Computed values

With r²SCAN, we obtain for Ti2Ge3Si in Pmma a thermal pressure at 300 K (a) of 4.2 MPa/K, a thermal pressure at 300 K (b) of 4.2 MPa/K and a thermal pressure at 300 K (c) of 3.1 MPa/K. Calculations on MoVO5 in P4/n with r²SCAN+U+rVV10 yield a thermal pressure at 300 K (a) of 1.4 MPa/K, a thermal pressure at 300 K (b) of 1.4 MPa/K and a thermal pressure at 300 K (c) of 2.0 MPa/K. Calculations on corundum-type In2O3 in R-3c with r²SCAN yield a thermal pressure at 300 K (a) of 3.4 MPa/K, a thermal pressure at 300 K (b) of 3.4 MPa/K and a thermal pressure at 300 K (c) of 3.0 MPa/K. With r²SCAN, we obtain for Nb6Mg3O11 in P-3m1 a thermal pressure at 300 K (a) of 2.9 MPa/K, a thermal pressure at 300 K (b) of 2.9 MPa/K and a thermal pressure at 300 K (c) of 3.2 MPa/K. Calculations on CuCaP in P63/mmc with r²SCAN yield a thermal pressure at 300 K (a) of 3.4 MPa/K, a thermal pressure at 300 K (b) of 3.4 MPa/K and a thermal pressure at 300 K (c) of 2.6 MPa/K. Calculations on Sr3SiO5 in P4/ncc with r²SCAN yield a thermal pressure at 300 K (a) of 1.7 MPa/K, a thermal pressure at 300 K (b) of 1.7 MPa/K and a thermal pressure at 300 K (c) of 1.9 MPa/K. With r²SCAN, we obtain for Ni4Co in R-3m a thermal pressure at 300 K (a) of 7.5 MPa/K, a thermal pressure at 300 K (b) of 7.5 MPa/K and a thermal pressure at 300 K (c) of 6.9 MPa/K.